{"formula": "CuPt-ordered GaAlAs2", "sg": "R3m, #160", "xc": "r2SCAN meta-GGA", "wavenumber ν̃ of the most intense IR line [1/cm]": 359, "IR intensity of the most intense mode [km/mol]": 467, "summed IR intensity ΣI_IR [km/mol]": 1059, "highest LO frequency of the IR-active modes [1/cm]": 385}
{"formula": "orthorhombic BaLa2MgO5", "sg": "Immm, #71", "xc": "r2SCAN meta-GGA", "wavenumber ν̃ of the most intense IR line [1/cm]": 250, "IR intensity of the most intense mode [km/mol]": 2194, "summed IR intensity ΣI_IR [km/mol]": 7446, "highest LO frequency of the IR-active modes [1/cm]": 723}
{"formula": "LiZnPO4·H2O", "sg": "Pna21", "xc": "r2SCAN meta-GGA", "wavenumber ν̃ of the most intense IR line [1/cm]": 1040, "IR intensity of the most intense mode [km/mol]": 907, "summed IR intensity ΣI_IR [km/mol]": 5901, "highest LO frequency of the IR-active modes [1/cm]": 3662}
{"formula": "rhombohedral Rb3Sc2Cl9", "sg": "R-3c, #167", "xc": "r²SCAN+rVV10 and r²SCAN", "wavenumber ν̃ of the most intense IR line [1/cm]": 350, "IR intensity of the most intense mode [km/mol]": 968, "summed IR intensity ΣI_IR [km/mol]": 2646, "highest LO frequency of the IR-active modes [1/cm]": 392}
{"formula": "monoclinic Ca2HfWO6", "sg": "P2_1/c, #14", "xc": "r²SCAN+U and HSE06", "wavenumber ν̃ of the most intense IR line [1/cm]": 538, "IR intensity of the most intense mode [km/mol]": 1400, "summed IR intensity ΣI_IR [km/mol]": 11003, "highest LO frequency of the IR-active modes [1/cm]": 726}
{"formula": "rhombohedral Cs4PbBr6", "xc": "r²SCAN+rVV10 and r²SCAN", "wavenumber ν̃ of the most intense IR line [1/cm]": 92, "IR intensity of the most intense mode [km/mol]": 249, "summed IR intensity ΣI_IR [km/mol]": 739, "highest LO frequency of the IR-active modes [1/cm]": 131}
{"formula": "monoclinic CaV2O6", "sg": "C2/m, #12", "xc": "r2SCAN meta-GGA", "wavenumber ν̃ of the most intense IR line [1/cm]": 487, "IR intensity of the most intense mode [km/mol]": 2347, "summed IR intensity ΣI_IR [km/mol]": 9039, "highest LO frequency of the IR-active modes [1/cm]": 1051}
{"formula": "monoclinic BaIn2O4", "sg": "P2_1/c, #14", "xc": "r2SCAN meta-GGA", "wavenumber ν̃ of the most intense IR line [1/cm]": 296, "IR intensity of the most intense mode [km/mol]": 676, "summed IR intensity ΣI_IR [km/mol]": 4816, "highest LO frequency of the IR-active modes [1/cm]": 714}
{"formula": "LaOS", "sg": "Cmce", "xc": "r2SCAN meta-GGA", "wavenumber ν̃ of the most intense IR line [1/cm]": 284, "IR intensity of the most intense mode [km/mol]": 633, "summed IR intensity ΣI_IR [km/mol]": 2038, "highest LO frequency of the IR-active modes [1/cm]": 507}
{"formula": "rhombohedral RbZn2(BO3)Cl2", "sg": "R32, #155", "xc": "r2SCAN meta-GGA", "wavenumber ν̃ of the most intense IR line [1/cm]": 1262, "IR intensity of the most intense mode [km/mol]": 2780, "summed IR intensity ΣI_IR [km/mol]": 4125, "highest LO frequency of the IR-active modes [1/cm]": 1322}
{"formula": "orthorhombic BaTm2O4", "sg": "Pnma, #62", "xc": "r2SCAN meta-GGA", "wavenumber ν̃ of the most intense IR line [1/cm]": 257, "IR intensity of the most intense mode [km/mol]": 1889, "summed IR intensity ΣI_IR [km/mol]": 5433, "highest LO frequency of the IR-active modes [1/cm]": 584}
{"formula": "orthorhombic Rb3PS4", "sg": "Pnma, #62", "xc": "r²SCAN+rVV10 and r²SCAN", "wavenumber ν̃ of the most intense IR line [1/cm]": 542, "IR intensity of the most intense mode [km/mol]": 502, "summed IR intensity ΣI_IR [km/mol]": 1852, "highest LO frequency of the IR-active modes [1/cm]": 571}
{"formula": "Ba2YAlS5", "sg": "Cmc21", "xc": "r²SCAN+rVV10 and r²SCAN", "wavenumber ν̃ of the most intense IR line [1/cm]": 322, "IR intensity of the most intense mode [km/mol]": 488, "summed IR intensity ΣI_IR [km/mol]": 3793, "highest LO frequency of the IR-active modes [1/cm]": 507}
{"formula": "rhombohedral YOF", "sg": "R-3m", "xc": "r2SCAN meta-GGA", "wavenumber ν̃ of the most intense IR line [1/cm]": 413, "IR intensity of the most intense mode [km/mol]": 629, "summed IR intensity ΣI_IR [km/mol]": 1691, "highest LO frequency of the IR-active modes [1/cm]": 601}
{"formula": "γ-Li3PS4", "xc": "r2SCAN meta-GGA", "wavenumber ν̃ of the most intense IR line [1/cm]": 533, "IR intensity of the most intense mode [km/mol]": 456, "summed IR intensity ΣI_IR [km/mol]": 3137, "highest LO frequency of the IR-active modes [1/cm]": 590}
{"formula": "triclinic CuAu2PS4", "sg": "P1, #1", "xc": "r2SCAN meta-GGA", "wavenumber ν̃ of the most intense IR line [1/cm]": 501, "IR intensity of the most intense mode [km/mol]": 601, "summed IR intensity ΣI_IR [km/mol]": 1684, "highest LO frequency of the IR-active modes [1/cm]": 523}